First-principles data

In2GaAlP4 in Pm
functional: GFN1-xTB (tight binding)
conventional cell volume (8 atoms): 191.0 Å³

As3 F3 Ga2 In2 in R3
functional: PET-MAD-S 1.6 (machine-learned potential)
volume of the conventional unit cell (hexagonal axes): 666.3 Å³
number of atoms in the cell: 30

ScAuGa in P-6m2
functional: PET-OMAD-S (machine-learned potential)
volume of the conventional unit cell: 53.30 Å³
number of formula units Z: 1

HgC4N2H4Br2 in C2/m
functional: SevenNet-0 (machine-learned potential)
remark: doubtful: it relaxed to a cell whose proportions differ from the given one's by over 8%
cell volume V: 473.4 Å³
number of atoms in the cell: 26

Na4 Rb2 Sn2 Zn1 in C2/m
functional: r²SCAN
volume of the unit cell (Z = 2): 621.7 Å³
volume per atom: 34.54 Å³

chlorocyanogen (CNCl) in Pmmn
functional: r²SCAN
cell volume V (6 atoms): 126.0 Å³
volume per atom: 21.00 Å³

Cs1 Mn1 O2 in Fd-3m
functional: PBEsol
unit cell volume: 615.6 Å³
number of atoms in the cell: 32
volume per atom: 19.24 Å³

C5 Si3 in P-43m
functional: PBE
unit-cell volume: 74.20 Å³
number of formula units Z: 1

Bi1 Br2 O2 Y1 in P4mm
functional: r2SCAN+rVV10
unit cell volume: 122.5 Å³
number of atoms in the cell: 6
volume per atom: 20.42 Å³

Na2 Nb1 O6 Ru1 in R-3
functional: r2SCAN+rVV10
cell volume (hexagonal axes): 739.2 Å³
number of formula units Z: 6
volume per atom: 12.32 Å³

Ge2 Pb2 S1 Te3 in R3m
functional: PBEsol
unit cell volume (hexagonal axes): 667.5 Å³
number of formula units Z: 3

Ba2 Se6 Sr1 W1 in C2/m
functional: SG4
unit cell volume (Z = 2): 580.6 Å³